Formula, Symmetry, Method, Remark, Maximum phonon frequency at Γ with the non-analytical term correction [1/cm]
zinc aluminate spinel, Fd-3m, r²SCAN, -, 830
KYbW2O8 (potassium ytterbium double tungstate), C2/c, DFT-LDA, "the same as without the splitting, since it is a metal in LDA", 927